r2SCAN meta-GGA run on orthorhombic SrCdGe (Pnma) finished: E_above_hull = 0.0 meV per atom, cohesive energy per atom = 2.81 eV per atom, electronic density of states at the Fermi level N(E_F) = 0.09 per eV per atom, Sommerfeld constant without mass enhancement = 0.63 mJ/(mol K²), density = 5.89 g cm⁻³